Q: What does r2SCAN+D3(BJ) give for a two-dimensional crystal of Bi2S2Se in R-3m (2-layer)?
A: The cleavage energy Ecl is 0.3 J m-2.

Task: estimate the HSE06 hybrid DFT result for Mg5RhCu in P4/mmm.
Answer: single-crystal elastic constant C33 79.21 GPa, single-crystal elastic constant C44 28.46 GPa, Poisson's ratio from the Hill-averaged bulk and shear moduli 0.306, polycrystalline P-wave velocity 5.056 km/s, vt (polycrystal) 2.673 km/s and Debye temperature (elastic) 332.4 K